{"compound": "CoIr2", "space_group": "I4/mmm", "method": "DFT-r2SCAN", "unit cell volume (Z = 2) [Å³]": 79.20}
{"compound": "SrAuZn2Ga", "space_group": "Imm2", "method": "DFT-PBEsol", "unit cell volume (10 atoms) [Å³]": 202.7, "volume per atom [Å³]": 20.27}
{"compound": "SnPbZrTiO6", "space_group": "R3m", "method": "MACE-MPA-0 (machine-learned potential)", "unit cell volume (hexagonal axes) [Å³]": 424.5, "number of atoms in the cell": 30}
{"compound": "rhombohedral cesium germanium trichloride", "method": "DFT-PBEsol", "unit cell volume (hexagonal axes) [Å³]": 448.9, "number of formula units Z": 3}
{"compound": "NiCu2Sn4", "space_group": "R-3m", "method": "PET-OMat-S (machine-learned potential)", "unit cell volume (hexagonal axes) [Å³]": 418.7, "number of atoms in the cell": 21}
{"compound": "Sr2HfSnO6", "space_group": "P4/mmm", "method": "DFT-PBEsol", "unit cell volume (10 atoms) [Å³]": 135.6}
{"compound": "MnPdAs", "space_group": "Pm", "method": "DFT-r2SCAN", "unit cell volume [Å³]": 142.2, "number of formula units Z": 3}
{"compound": "CoNi2B3", "space_group": "Amm2", "method": "SevenNet-l3i5 (machine-learned potential)", "unit cell volume (Z = 4) [Å³]": 191.9}
{"compound": "Sc4PtNi2Ga", "space_group": "R-3m", "method": "HSE12s", "unit cell volume (hexagonal axes, 24 atoms) [Å³]": 411.0}
{"compound": "Sc3Ti3N5", "space_group": "C2/m", "method": "DFT-PBEsol", "unit cell volume (Z = 4) [Å³]": 488.8}
{"compound": "In3Ga2P5", "space_group": "Imm2", "method": "r2SCAN+D3(BJ)-ATM", "unit cell volume [Å³]": 463.5, "number of formula units Z": 2, "volume per atom [Å³]": 23.18}
{"compound": "Na2O2", "space_group": "P-62m", "method": "r2SCANh", "unit cell volume [Å³]": 144.2, "number of atoms in the cell": 12}
{"compound": "TlBi", "space_group": "Pm-3m", "method": "DFT (LDA)", "unit cell volume (Z = 1) [Å³]": 58.23, "volume per atom [Å³]": 29.11}
{"compound": "C12H18O5", "space_group": "Pc", "method": "r2SCAN+rVV10", "unit cell volume [Å³]": 574.7, "number of atoms in the cell": 70, "volume per atom [Å³]": 8.210}
{"compound": "PtPd2Al", "space_group": "Fmmm", "method": "DFT-PBEsol", "unit cell volume (Z = 8) [Å³]": 460.1}
{"compound": "Ba4Ti3O10", "space_group": "I4/mmm", "method": "DFT-r2SCAN", "unit cell volume [Å³]": 469.9, "number of formula units Z": 2}